Calculated properties

| Compound | Symmetry | System | measured | Theory | Remark | Result |
|---|---|---|---|---|---|---|
| hexagonal Hf2Si | P-62m, #189 | - | Hf2Si (C16, I4/mcm): density 11.7 g/cm³ (X-ray density); Hf2Si (I4/mcm): formation enthalpy -190 kJ/mol (298 K) | r²SCAN | - | energy above hull 75 meV/atom; cohesive energy 6.51 eV/atom; states at Fermi level 0.34 per eV per atom; unenhanced Sommerfeld coefficient 2.37 mJ/(mol K²); density 11.3 g/cm³; formation energy with spin-orbit coupling -0.717 eV/atom |
| orthorhombic Ba3Au | Pnma, #62 | - | - | r²SCAN | - | energy above hull 8 meV/atom; cohesive energy 2.81 eV/atom; states at Fermi level 0.87 per eV per atom; unenhanced Sommerfeld coefficient 8.16 mJ/(mol K²); density 5.22 g/cm³; formation energy with spin-orbit coupling -0.428 eV/atom |
| monoclinic Ba3V4O13 | C2/c, #15 | - | - | r²SCAN | - | isochoric heat capacity (50 K) 108 J/(mol K); isochoric heat capacity (100 K) 206 J/(mol K); isochoric heat capacity (200 K) 316 J/(mol K); isochoric heat capacity (298 K) 376 J/(mol K); isochoric heat capacity (600 K) 454 J/(mol K); isochoric heat capacity (1000 K) 480 J/(mol K) |
| non-crystalline Al2O3-HfO2-Sc2O3 (molar ratio 38.8:45:16.3) | - | - | - | r2SCAN+rVV10 | a learned potential made the glass | vibrational entropy at 300 K 1.96 k_B per atom; zero-point energy 79.2 meV/atom |
| La3AgIn2 | P-3m1 | - | - | r²SCAN | - | energy above hull 30 meV/atom; cohesive energy 3.75 eV/atom; states at Fermi level 0.87 per eV per atom; unenhanced Sommerfeld coefficient 12.30 mJ/(mol K²); density 6.91 g/cm³ |
| ordered Hf0.5Zr0.5O2 | P-1, #2 | - | - | harmonic phonons in HSE06 (as a correction to r2SCAN's) | - | vibrational entropy at 298 K by HSE06 53.1 J/(mol K); harmonic heat capacity at 298 K by HSE06 56.1 J/(mol K); ratio of the lowest phonon gap's upper edge to its lower (1 if there is no gap) by HSE06 1; highest phonon at Γ without the LO shift by HSE06 766 cm⁻¹; most imaginary phonon (negative, or 0 if there is none) by HSE06 0 cm⁻¹; lowest optical phonon at Γ (negative if imaginary) by HSE06 108 cm⁻¹ |
| trigonal VMoS3Se | P3m1, #156 | - | - | PBEsol+DMFT | - | electronic heat capacity coefficient γ 14.394 mJ/(mol K²) |
| tetragonal LuRuIn5 | P4/mmm, #123 | - | - | PBEsol+DMFT | - | electronic heat capacity coefficient γ 6.937 mJ/(mol K²) |
| tetragonal LiCuO2 | I4_1/amd, #141 | - | - | r2SCAN+U, harmonic, at constant volume | - | harmonic heat capacity at 298 K by r2SCAN+U 76.4 J/(mol K) |
| hexagonal CrSe2 | P6_3/mmc, #194 | - | - | r2SCAN+rVV10 | - | isochoric heat capacity (50 K) 18.0 J/(mol K); isochoric heat capacity (100 K) 42.9 J/(mol K); isochoric heat capacity (200 K) 63.3 J/(mol K); isochoric heat capacity (298 K) 69.3 J/(mol K); isochoric heat capacity (600 K) 73.2 J/(mol K); isochoric heat capacity (1000 K) 74.4 J/(mol K) |
| rhombohedral K4CdP2 | R-3m, #166 | - | - | r2SCAN+rVV10 | - | vibrational entropy (50 K) 49.0 J/(mol K); vibrational entropy (100 K) 124.6 J/(mol K); vibrational entropy (200 K) 227.5 J/(mol K); vibrational entropy (298 K) 292.6 J/(mol K); vibrational entropy (600 K) 412.3 J/(mol K); vibrational entropy (1000 K) 500.5 J/(mol K) |
| cubic PdSnBi | F-43m, #216 | - | - | r2SCAN+rVV10 | - | energy above hull 125 meV/atom; cohesive energy 3.72 eV/atom; states at Fermi level 0.63 per eV per atom; unenhanced Sommerfeld coefficient 4.44 mJ/(mol K²); density 9.87 g/cm³; formation energy with spin-orbit coupling -0.201 eV/atom |
| rhombohedral Sc8Ti9RhB36 | R-3m, #166 | - | - | r2SCAN, harmonic | - | ratio of the lowest phonon gap's upper edge to its lower (1 if there is no gap) by r2SCAN 1.07; zero-point energy by r2SCAN 97.1 meV per atom; vibrational entropy at 298 K by r2SCAN 567 J/(mol K) |
| orthorhombic TlCu2O2 | Imma, #74 | - | - | r²SCAN | - | isochoric heat capacity (50 K) 40.0 J/(mol K); isochoric heat capacity (100 K) 63.5 J/(mol K); isochoric heat capacity (200 K) 91.0 J/(mol K); isochoric heat capacity (298 K) 105.5 J/(mol K); isochoric heat capacity (600 K) 119.0 J/(mol K); isochoric heat capacity (1000 K) 122.5 J/(mol K) |
| rhombohedral CaPd2Ga | R-3m, #166 | - | - | r²SCAN | - | energy above hull 82 meV/atom; cohesive energy 4.01 eV/atom; states at Fermi level 0.44 per eV per atom; unenhanced Sommerfeld coefficient 4.12 mJ/(mol K²); density 6.75 g/cm³ |
| tetragonal TiGe | P4/mmm, #123 | - | - | PBEsol+DMFT | - | electronic heat capacity coefficient γ 3.042 mJ/(mol K²) |
| Sr3Ga2Al4 | C2/m | - | - | r²SCAN | - | energy above hull 51 meV/atom; cohesive energy 3.18 eV/atom; states at Fermi level 0.34 per eV per atom; unenhanced Sommerfeld coefficient 7.29 mJ/(mol K²); density 3.67 g/cm³ |
| orthorhombic La3GaGe | Pmmn, #59 | - | - | r²SCAN | - | energy above hull 77 meV/atom; cohesive energy 4.38 eV/atom; states at Fermi level 0.66 per eV per atom; unenhanced Sommerfeld coefficient 7.75 mJ/(mol K²); density 6.33 g/cm³ |
| rhombohedral Ba8PdPt3 | R-3m, #166 | - | - | r2SCAN+rVV10 | - | energy above hull 1 meV/atom; cohesive energy 3.99 eV/atom; states at Fermi level 0.44 per eV per atom; unenhanced Sommerfeld coefficient 12.4 mJ/(mol K²); density 5.57 g/cm³; formation energy with spin-orbit coupling -0.568 eV/atom |
| In4Ga5 | I4/mmm | - | - | r²SCAN | - | energy above hull 105 meV/atom; cohesive energy 2.54 eV/atom; states at Fermi level 0.35 per eV per atom; unenhanced Sommerfeld coefficient 7.47 mJ/(mol K²); density 6.87 g/cm³ |
| Sc2RhPdGa4 | Amm2 | - | - | r²SCAN | - | energy above hull 12 meV/atom; cohesive energy 4.42 eV/atom; states at Fermi level 0.51 per eV per atom; unenhanced Sommerfeld coefficient 9.52 mJ/(mol K²); density 7.21 g/cm³ |
| hexagonal LaSeF | P-6m2, #187 | - | - | r²SCAN | - | vibrational entropy (50 K) 10.2 J/(mol K); vibrational entropy (100 K) 34.2 J/(mol K); vibrational entropy (200 K) 73.5 J/(mol K); vibrational entropy (298 K) 100.5 J/(mol K); vibrational entropy (600 K) 150.9 J/(mol K); vibrational entropy (1000 K) 188.7 J/(mol K) |
| SrCa3Rh2Ag2N2 | Fmmm | - | - | PBEsol+DMFT | - | electronic heat capacity coefficient γ 7.91 mJ/(mol K²) |
| Cr3Si-type Mo3Al | - | - | - | PBEsol+DMFT | - | electronic heat capacity coefficient γ 4.412 mJ/(mol K²) |
| Ag6PdF12 | R-3 | - | - | r²SCAN | - | vibrational entropy (50 K) 97 J/(mol K); vibrational entropy (100 K) 247 J/(mol K); vibrational entropy (200 K) 484 J/(mol K); vibrational entropy (298 K) 648 J/(mol K); vibrational entropy (600 K) 963 J/(mol K); vibrational entropy (1000 K) 1201 J/(mol K) |
| CaGa4O7 | C2/c | - | - | r²SCAN | - | vibrational entropy (50 K) 16 J/(mol K); vibrational entropy (100 K) 61 J/(mol K); vibrational entropy (200 K) 156 J/(mol K); vibrational entropy (298 K) 236 J/(mol K); vibrational entropy (600 K) 412 J/(mol K); vibrational entropy (1000 K) 557 J/(mol K) |
| AsTe | Fm-3m | - | - | r2SCAN+rVV10 | - | vibrational entropy (50 K) 15.6 J/(mol K); vibrational entropy (100 K) 40.6 J/(mol K); vibrational entropy (200 K) 72.2 J/(mol K); vibrational entropy (298 K) 91.6 J/(mol K); vibrational entropy (600 K) 126.0 J/(mol K); vibrational entropy (1000 K) 151.4 J/(mol K) |
| tetragonal Nb2Fe2In | P4/mbm, #127 | - | - | PBEsol+DMFT | - | electronic heat capacity coefficient γ 14.800 mJ/(mol K²) |
| orthorhombic BaY2CrN4 | Cmcm, #63 | - | - | r²SCAN | - | energy above hull 94 meV/atom; cohesive energy 5.50 eV/atom; states at Fermi level 0.19 per eV per atom; unenhanced Sommerfeld coefficient 3.68 mJ/(mol K²); density 5.71 g/cm³ |
| cubic TiNi4Ag | F-43m, #216 | pressure: 10 GPa | - | PBEsol+DMFT | - | electronic heat capacity coefficient γ 12.630 mJ/(mol K²) |
| hexagonal MgMn6Sn6 | P6/mmm, #191 | - | - | r²SCAN | - | energy above hull 25 meV/atom; cohesive energy 3.18 eV/atom; states at Fermi level 0.41 per eV per atom; unenhanced Sommerfeld coefficient 12.6 mJ/(mol K²); density 7.14 g/cm³; formation energy with spin-orbit coupling -0.052 eV/atom |
| orthorhombic Sr3InBi3 | Pnma, #62 | - | - | r2SCAN+rVV10 | - | energy above hull 0.0 meV/atom; cohesive energy 3.23 eV/atom; states at Fermi level 0.011 per eV per atom; unenhanced Sommerfeld coefficient 0.21 mJ/(mol K²); density 6.59 g/cm³; formation energy with spin-orbit coupling -0.919 eV/atom |